{"compound": "cubic hafnium tungstate", "method": "r2SCAN+U", "magnetization M [μ_B/atom]": 0.00}
{"compound": "AlNi2Er2", "space_group": "Immm", "method": "r²SCAN", "unscreened Drude plasma frequency ħω_p [eV]": 4.10, "minimum unscreened plasma energy over polarizations [eV]": 2.80, "lowest plasmon energy ħω_pl [eV]": 14.73, "localized surface plasmon resonance quality factor −ε1/ε2 at 633 nm": 0.13, "solar absorptance of an opaque sample [%]": 39, "visible transmittance T_vis at a film thickness of 10 nm [%]": 26}
{"compound": "antifluorite dipotassium selenide", "method": "B3LYP", "ΔHf [eV atom⁻¹]": -1.33, "experiment": "formation enthalpy = -375 kJ/mol (cubic)"}
{"compound": "C32H26CuN8O10", "space_group": "P-1", "method": "r2SCAN+rVV10", "ΔHf [eV atom⁻¹]": -0.27}
{"compound": "(010) CuSi2P3 surface", "space_group": "Imm2", "method": "r²SCAN", "surface formation energy [J m⁻²]": 0.90}
{"compound": "thulium oxide iodide", "space_group": "P4/nmm", "system": "interstitial hydrogen, in the growth limit that most favours this defect", "method": "r2SCAN+rVV10 with HSE06 band edges", "charge-state +1 formation energy (EF at the VB maximum) [eV]": 0.47, "charge-state 0 formation energy (EF at the VB maximum) [eV]": 2.74, "charge-state -1 formation energy (EF at the VB maximum) [eV]": 4.71}
{"compound": "CuBa2O2F2", "space_group": "I4/mmm", "method": "r²SCAN", "mass-specific isochoric heat capacity at 298 K [J/g·K]": 0.384}
{"compound": "Ta2WS5Te", "space_group": "P3m1", "method": "PBEsol", "DOS near EF (about ±0.2 eV) [states/eV per atom]": 0.780}
{"compound": "ZnIrHfSc", "space_group": "F-43m", "method": "r²SCAN", "ΔHf [eV atom⁻¹]": -0.71}
{"compound": "Ru4BaAs12 skutterudite", "method": "r²SCAN", "absorption cross section per unit volume of a small sphere in water from 400 to 700 nm [μm²/μm³]": 4.5, "absorption cross section per unit volume of a small sphere in water from 700 to 1350 nm [μm²/μm³]": 4.0}
{"compound": "ZrGeAs", "space_group": "P4/nmm", "method": "r²SCAN", "resistivity × MFP, worst axis [×10⁻¹⁶ Ω m²]": 60.1}
{"compound": "ordered La4PtSeTe0.5S1.5", "space_group": "C2/m", "system": "-1.5% equibiaxial strain in (100)", "method": "MVS", "DOS near EF (about ±0.4 eV) [states/eV per atom]": 0.594}
{"compound": "RhSe6Cl3", "space_group": "R-3c", "method": "r2SCAN+rVV10", "ΔHf [eV atom⁻¹]": -0.41}
{"compound": "Cd15Nd4S21", "space_group": "P31m", "method": "r²SCAN", "ΔHf [eV atom⁻¹]": -1.16}
{"compound": "Sc2SmTl3Te6", "space_group": "C2/m", "method": "r2SCAN+rVV10 shifted to the HSE06 gap", "index of refraction at 589 nm for light polarized 6° from the c-axis": 3.82, "refractive index along the b axis at 589 nm": 3.85, "n (λ = 589 nm, E nearly ⊥ bc)": 3.86}
{"compound": "Cr3W4V", "space_group": "P4/mmm", "method": "r²SCAN", "Fermi-level density of states [per eV per atom]": 0.54}
{"compound": "AlZn2Y2", "space_group": "Cmmm", "method": "r²SCAN", "zz component of the Y electric-field-gradient tensor in its principal axis system [×10²¹ V/m²]": -2.85, "asymmetry parameter η of the Y EFG tensor": 0.83, "zz component of the Zn electric-field-gradient tensor in its principal axis system [×10²¹ V/m²]": 5.92, "asymmetry parameter η of the Zn EFG tensor": 0.49, "absolute value of eQV_zz/h at the zinc nucleus [MHz]": 17.5, "highest-frequency Zn NQR line [MHz]": 5.02}
{"compound": "W5Mo", "space_group": "Cmmm", "method": "r²SCAN", "average Bader volume per W atom [Å3]": 16.1, "average Bader volume per Mo atom [Å3]": 14.8}
{"compound": "CdAl4O7", "space_group": "C2/c", "method": "r2SCAN0", "remark": "without LO-TO splitting", "highest phonon wavenumber at q = 0 (without LO–TO splitting) [cm⁻¹]": 951}
{"compound": "C12OBr10", "space_group": "P-1", "method": "r2SCAN+rVV10 shifted to the HSE06 gap", "static index of refraction (electronic only)": 1.95, "high-frequency dielectric constant": 3.79, "n(589 nm)": 2.01, "long-wavelength refractive-index anisotropy": 0.254, "birefringence at 589 nm": 0.285, "Abbe number (νd)": 20}
{"compound": "Sn6CuSr", "space_group": "P4/mmm", "method": "r²SCAN", "CIE L*": 87, "a*": 0.00, "CIELAB b*": 2, "C*": 2}
{"compound": "Sr3Y3ScTe8", "space_group": "R-3m", "method": "r2SCAN+rVV10", "volume per atom [Å^3/atom]": 33.7}
{"compound": "Sn2Ni4Sr", "space_group": "I4/mcm", "system": "iridium dissolved at low concentration", "method": "r²SCAN", "remark": "it replaces Ni", "E_sol at the solubility limit [eV]": 0.33, "volume change of the host lattice [Å³ per solute atom]": 5.1}
{"compound": "hexagonal TaB2(0001)/cubic ZnSe(110)", "method": "r2SCAN+rVV10", "minimum interfacial distance [Å]": 2.51, "interface dipole Δ [eV]": 0.83}